r2SCAN0 predicts that lacunar spinel GaV4S8 [No. 216] has a total spin moment of 7.00 μB/formula unit.